First-principles data

Task: estimate the r²SCAN result for Zr2TiNiIr2Al3 (space group Amm2).
Answer: maximum ρλ over the transport axes 115 ×10⁻¹⁶ Ω m²